r²SCAN gives a neutral Zn-on-Mg antisite (next to 1 Ir, 3 Mg and 12 Zn) in Mg3IrZn8 [P3m1] (36-atom cell) an average outward relaxation of the first-neighbor shell around the defect of -0.010 Å and a largest atomic shift in the host crystal of 0.061 Å. r²SCAN gives a neutral Ba-on-Ga antisite (site 2 of 5) in Ba2InGa7 [P-4m2] (periodic cell with 30 atoms) an average outward relaxation of the first-neighbor shell around the defect of 0.327 Å and a largest atomic shift in the host crystal of 0.370 Å. GGA-PBEsol predicts that a neutral vacancy on the B sublattice in TaFeB4 [P6/mmm] (periodic cell with 24 atoms) has an average outward relaxation of the first-neighbor shell around the defect of -0.019 Å and a largest atomic shift in the host crystal of 0.117 Å. r²SCAN gives a neutral Mo vacancy (site 1 of 5) in Ti2VMo5N4 [Pmm2] (24-atom cell) an average outward relaxation of the first-neighbor shell around the defect of 0.017 Å and a largest atomic shift in the host crystal of 0.112 Å. r2SCAN+D3(BJ) gives a neutral vacancy on the Se sublattice (site 1 of 6) in Ga3AlTeSe3 [P3m1] (periodic cell with 64 atoms) (remark: doubtful: the cell, or its vacuum, may be too small for this result) an average outward relaxation of the first-neighbor shell around the defect of 0.655 Å and a largest atomic shift in the host crystal of 0.670 Å. r²SCAN gives a neutral Rh vacancy (next to 4 Ni and 8 Rh) in Rh4Ni [I4/mmm] (25-atom cell) an average outward relaxation of the first-neighbor shell around the defect of -0.027 Å and a largest atomic shift in the host crystal of 0.047 Å. r²SCAN predicts that a neutral Ga-on-Ge antisite in Y8GaGe3Te4 [R-3m] (periodic cell with 32 atoms) has an average outward relaxation of the first-neighbor shell around the defect of 0.049 Å and a largest atomic shift in the host crystal of 0.059 Å. r²SCAN predicts that a neutral Ga-on-Ir antisite in La2Ir3Ga [R-3m] (periodic cell with 24 atoms) has an average outward relaxation of the first-neighbor shell around the defect of 0.029 Å and a largest atomic shift in the host crystal of 0.157 Å.